Calculated properties

C4H24Cl2N8NiO8Te4 (P-1, #2) / PBEsol (remark: another spin order may be lower) / total magnetic moment per formula unit: 1.70 Bohr magnetons
Yb2O2S (P-3m1) / r2SCAN / total magnetic moment per formula unit: 0.00 Bohr magnetons
rock-salt BaTe (Fm-3m) / r2SCAN / total magnetic moment per formula unit: 0.00 Bohr magnetons
Co2 In5 Ti4 (P2/m, #10) / r2SCAN / total magnetic moment per formula unit: 0.00 Bohr magnetons
Ge1 Mn1 Zr1 (P-62m, #189) / r2SCAN / total magnetic moment per formula unit: 2.87 Bohr magnetons
AcAu2In (Fm-3m) / r2SCAN / total magnetic moment per formula unit: 0.00 Bohr magnetons
CdI2-type TiTe2 / PBEsol / total magnetic moment per formula unit: 0.00 Bohr magnetons
Li2CrO4 (Fd-3m) / r2SCAN / total magnetic moment per formula unit: 0.00 Bohr magnetons
LiScPd2 (Fm-3m) / PBE / total magnetic moment per formula unit: 0.00 Bohr magnetons
Rb2SnO2 (P21/m) / r2SCAN / total magnetic moment per formula unit: 0.00 Bohr magnetons
Cr1 V6 W1 (Cmmm, #65) / r2SCAN / total magnetic moment per formula unit: 0.00 Bohr magnetons
Ba1 Fe3 Mn1 O8 Sc1 (P3, #143) / r²SCAN+U / total magnetic moment per formula unit: 0.00 Bohr magnetons